Crystal; Symmetry; Case; Functional; Remark; Result
Rb2HgBrCl3; No. 71; -; r2SCAN+rVV10 shifted to the HSE06 gap; -; "theoretical absorption threshold measured from the band-gap energy 1.50 eV; E_onset (direct absorption, α = 10/μm) 3.80 eV; direct contribution to the absorption coefficient at 589 nm 0.00 per μm; ideal solar cell efficiency for a 0.5 μm thick absorber with direct absorption only 0.4 %"
GeRuTe; No. 14; T = 300 K; r2SCAN meta-GGA; -; "median MFP of heat-carrying phonons 61 nm; median vg (heat carriers) 2.7 km/s; median phonon scattering time for heat-carrying modes 20 ps"
Ti-Ni-Zn compound Ti3Ni2Zn3; No. 189; -; r2SCAN meta-GGA; -; cell volume per atom 14.3 Å³ per atom
SrZn2Sb2 (strontium zinc antimonide); No. 164; Zn on the Sb site (Zn_Sb); r2SCAN+rVV10 with HSE06 band edges; -; "transition level ε(0/+) measured from the VBM 0.11 eV; transition level ε(0/+) measured down from the CBM 0.26 eV; transition level ε(−/0) measured from the VBM 0.20 eV; transition level ε(−/0) measured down from the CBM 0.18 eV"
Tl4InCl5; I4; -; r2SCAN+rVV10; -; "average atomic basin volume of thallium from Bader analysis 31.2 Å³; average atomic basin volume of indium from Bader analysis 29.7 Å³; average atomic basin volume of chlorine from Bader analysis 30.8 Å³"
Y4SiN3; P63/mmc; -; r2SCAN meta-GGA; -; "silicon electric field gradient (Vzz) -9.56 ×10²¹ V/m²; (Vxx − Vyy)/Vzz at the Si site 0.00"
Na14Mg2Te9 (sodium magnesium telluride); No. 147; Na on the Mg site (Na_Mg); r2SCAN+rVV10 with HSE06 band edges; further charges may be stable; "zero-phonon line (ZPL) for electron capture at q = 0 2.04 eV; reorganization energy for electron capture by the q = 0 defect 0.48 eV; average phonon energy for electron capture in charge state 0 20 meV; lower limit on the Huang–Rhys factor for electron capture by a center of charge 0 23.8; classical CC-diagram barrier to nonradiative electron trapping by a defect of charge 0 1.25 eV; PL peak position for radiative electron capture by the 0 charge state 1.56 eV"
Ba-La-Mg-Co compound BaLa2MgCo; No. 123; -; r2SCAN meta-GGA; -; "cobalt electric field gradient (Vzz) -9.34 ×10²¹ V/m²; (Vxx − Vyy)/Vzz at the Co site 0.00; Co quadrupolar coupling magnitude 94.9 MHz; maximum cobalt nuclear quadrupole resonance (NQR) frequency 20.3 MHz"
BaPdAl2O5; C2; -; HSE06 hybrid DFT; -; E_f -2.53 eV atom⁻¹
Ba6Cu2N (barium copper nitride); No. 14; -; r2SCAN meta-GGA; -; "occupation n_5p per Ba atom 6.0; barycentre of the filled part of the Ba 5p band referenced to the Fermi energy -14.26 eV; occupation n_3d per Cu atom 9.9; barycentre of the filled part of the Cu 3d band referenced to the Fermi energy -2.65 eV; occupation n_2p per N atom 4.8; barycentre of the filled part of the N 2p band referenced to the Fermi energy -2.07 eV"
SbF5; No. 15; -; r2SCAN+rVV10; -; "density-of-states mass of conduction electrons 0.83 m0; CB effective density of states at 300 K 1.9e+19 cm^-3; splitting between the lowest and second-lowest conduction bands 1.86 eV; effective mass of a hole (m*h) 17 m0; DOS effective mass m*_DOS (holes) 20 m0; effective density of states at the valence band edge at 300 K 2.2e+21 cm^-3"
Ni-In-Sn compound Ni3InSn2; No. 191; biaxially strained by -1.5% in the (0001) plane; PET-OMat-S (machine-learned potential); -; minimum optical phonon frequency ω_min at the Γ point (imaginary modes negative) 83.22 cm⁻¹
In2Ge3Sb2; Pc; -; HSE06+D3; -; "theoretical smallest direct band-gap energy Eg,dir 0.72 eV; ρ 5.77 g/cm^3"
Cs2LiLuBi2; Ibam; -; r2SCAN+rVV10 shifted to the HSE06 gap; -; "theoretical absorption threshold measured from the band-gap energy 0.68 eV; E_onset (direct absorption, α = 10/μm) 2.36 eV; direct contribution to the absorption coefficient at 589 nm 1.1 per μm; ideal solar cell efficiency for a 0.5 μm thick absorber with direct absorption only 16.6 %"
C30H35N3O4; P1; -; r2SCAN+rVV10; -; cell volume per atom 8.4 Å³ per atom
Ta4C3As2; P-3m1; -; r2SCAN meta-GGA; -; cell volume per atom 13.6 Å³ per atom
ilmenite-type CuVO3; No. 148; -; r2SCAN meta-GGA; -; "shear modulus of elasticity 38 GPa; elastic modulus (E) 106 GPa"
Rb2Tl2PbCl6; C2/m; -; r2SCAN+rVV10 shifted to the HSE06 gap; -; "long-wavelength limit of the optical refractive index n∞ 1.84; high-frequency relative permittivity 3.39; real refractive index (589 nm) 1.90; zero-frequency electronic birefringence Δn(0) 0.030; birefringence value (Δn) at λ = 589 nm 0.041; νd 21"
Ca5Ga2As6 (calcium gallium arsenide); No. 55; vacant As site (Va_As), Wyckoff position 4h (0.02, 0.41, 0.5); r2SCAN with HSE06 band edges; -; "zero-phonon line (ZPL) for electron capture at q = +1 0.36 eV; classical CC-diagram barrier to nonradiative electron trapping by a defect of charge +1 0.00 eV"
Cu3ZrSe4; P-43m; -; r2SCAN meta-GGA; -; (Vxx − Vyy)/Vzz at the Se site 0.00
Sc6AsS4; No. 63; (001) face, S termination above Sc and ScAs; r2SCAN meta-GGA; -; work function Φ 3.98 eV
ZnHg4Se5 (zinc mercury selenide); No. 119; -; PET-OMAD-S+D3(BJ) (machine-learned potential); -; E_f -0.21 eV atom⁻¹
HfRu(100)/NiSi3P4(100); -; -; r2SCAN+rVV10; -; "shortest interfacial contact distance 2.23 angstrom; interface dipole potential -1.21 eV"
LiTlUSe3 (lithium thallium uranium selenide); No. 63; -; r2SCAN+rVV10; -; "electron effective mass along c 3.3 m0; effective electron mass in the a direction 5.0 m0; electron m* (∥ b) 11 m0"